Simulation summary

| crystal | symmetry | case | measured | method | remark | result |
|---|---|---|---|---|---|---|
| MgSn | Pm-3m | - | - | DFT (PBEsol) | - | volumetric mass density 5.043 g/cc; average distance from each atom to its closest neighbor 3.127 Å; lattice parameter a 3.611 Å; avg. NN distance at the Mg site (8 neighbors) 3.127 Å |
| ZnSiAs2(100) deposited on AlInP2(001) [zincblende (100)], coincidence cell 4 | - | - | - | r²SCAN+rVV10 with HSE06 band edges | not checked against measurements | valence band step from the substrate to the film 0.59 eV; conduction band step from the substrate to the film 0.09 eV |
| C4F6 | R-3m | +2% biaxial strain in the (0001) plane | - | SevenNet-l3i5+D3(BJ) (machine-learned potential) | without LO-TO splitting | highest optical phonon frequency at Γ 2074 1/cm |
| Li3MnPtO6 | C2 | - | - | r²SCAN + spin-orbit coupling | - | MAE density 19.5 MJ/m³; anisotropy energy E_ani 13 meV per magnetic atom |
| Y2Ir2Ge | C2/c | - | - | r2SCAN meta-GGA | - | average partial charge on yttrium by Bader partitioning 1.70 e; average partial charge on iridium by Bader partitioning -1.57 e; average partial charge on germanium by Bader partitioning -0.25 e |
| Y2Ni16Ga | R3m | - | - | r2SCAN meta-GGA | - | cell volume per atom 12.4 Å3/atom |
| Co3Ru | P-6m2 | - | - | r2SCAN meta-GGA | - | Co 3d electron count per atom (filled states) 7.7; mean energy of the filled cobalt 3d states measured from the Fermi level -2.65 eV; Ru 4d electron count per atom (filled states) 7.3; mean energy of the filled ruthenium 4d states measured from the Fermi level -3.39 eV |
| beta-Ga2O3 | - | carbon on the oxygen site paired with the oxygen vacancy (C_O–V_O) | - | HSE06 hybrid DFT | C_O–v_O(+6) may not be converged; the host may rearrange around C_O–v_O(+4); the host may rearrange around C_O–v_O(+6) | ε(6+/4+) − E_v 1.65 eV; E_c − ε(6+/4+) 2.54 eV |
| Ba2Cu2S3 | C2/m | magnesium interstitial defect (Mg_i) | - | the study of a defect (r²SCAN+rVV10, against HSE06's band edges) | - | ΔE_f of the defect at midgap under optimal growth conditions for its formation 2.83 eV; midgap interstitial formation energy E_form relative to the elemental phase 0.25 eV |
| TiAsSe4 | C2/m | - | - | r²SCAN+rVV10 | - | real part of the relative permittivity at 633 nm 6.4; imaginary relative permittivity (2nk) at 633 nm 9.6 |
| β-WB | - | - | a = 3.19 Å (oC8, on the paper's own axes), density = 16 g/cm³ (β) | r2SCAN meta-GGA | - | lattice parameter a 3.161 Å; length of lattice vector b 8.450 Å; c 3.098 Å; volumetric mass density 15.62 g/cc; average distance from each atom to its closest neighbor 2.094 Å; shortest bond length from W to its first coordination sphere 2.322 Å |
| CaLaPdZn2 | Imm2 | +1.2% biaxial strain in the (100) plane | - | DFT (PBEsol) | - | frequency of the lowest Γ-point optical mode (negative values denote imaginary frequencies) 75.90 1/cm |
| BaAgAu2Si | P4/mmm | - | - | r2SCAN meta-GGA | - | Ba 5p electron count per atom (filled states) 6.0; mean energy of the filled barium 5p states measured from the Fermi level -14.40 eV; Ag 4d electron count per atom (filled states) 9.8; mean energy of the filled silver 4d states measured from the Fermi level -5.52 eV; Au 5d electron count per atom (filled states) 9.7; mean energy of the filled gold 5d states measured from the Fermi level -4.87 eV |
| Hf3Ni2Pd2P4 | Pm | - | - | r2SCAN meta-GGA | - | plasma energy 1.06 eV; v_F,rms 2.30 ×10⁵ m/s; interconnect figure of merit ρλ 117 ×10⁻¹⁶ Ω m²; plasma frequency along the direction where it is lowest 0.82 eV; maximum plasma energy ħω_p 1.23 eV; best-axis ρλ 94.6 ×10⁻¹⁶ Ω m² |
| La2Pt3PdSn2 | P3m1 | (11-20) surface, 11.5 Å film | - | r2SCAN meta-GGA | - | computed band gap E_g 0.00 eV |
| Cs2Ca2BiAs | P4mm | - | - | r²SCAN+rVV10 | - | computed band gap E_g 1.68 eV |
| SrRh2S6 | P-31m | - | - | DFT-LDA | - | density of states within about 0.2 eV of the Fermi energy 0.435 states/eV per atom |
| Ga3AlN4 | Cm | - | - | r2SCAN meta-GGA | - | α_a (300 K) 3.8 ppm/K; axial thermal expansivity (1/b)(db/dT) at 300 K 3.7 ppm/K; c-axis CTE at 300 K 3.8 ppm/K |
| Sr2Rh4ZnSb3 | P-4m2 | - | - | r2SCAN meta-GGA | - | 400–700 nm absorption cross section per volume of a sphere in water in the small-particle limit 26 μm²/μm³; 700–1350 nm absorption cross section per volume of a sphere in water in the small-particle limit 6.8 μm²/μm³ |
| LiHgI3 | P1 | - | - | r²SCAN+rVV10 | - | volumetric mass density 5.30 g/cc; energy above the lowest-energy combination of other phases 24 meV atom⁻¹; E_coh 2.07 eV per atom |
| Ge/InxAl1−xP (x = 0.375) (substrate: Ge(110)) | - | - | - | HSE06 + spin-orbit coupling | this method failed a lab check: barrier for electrons | conduction band step from the first layer to the second layer 0.090 eV |
| Ba2HfS4(101) deposited on Ca2PI(0001) | - | - | - | r²SCAN+rVV10 with HSE06 band edges | - | valence band step from the substrate to the film -0.501 eV; conduction band step from the substrate to the film -1.20 eV |
| PuSnBr5 | P21/m | - | - | r²SCAN+rVV10 | - | cell volume per atom 32.0 Å3/atom |
| monoclinic HfO2 | P21/c | In on Hf's site next to In on Hf's site | - | HSE06 hybrid DFT | - | E_bind for In_Hf[0] + In_Hf[0] -> (In_Hf-In_Hf)[0] (positive = bound) 1.28 eV; E_bind for In_Hf[-] + In_Hf[-] -> (In_Hf-In_Hf)[2-] (positive = bound) -0.17 eV |